Computed values

* HfTaTeSSe2 (C2/m): rev-vdW-DF2 cell volume V 579.8 Å³, number of formula units Z 4, volume per atom 24.16 Å³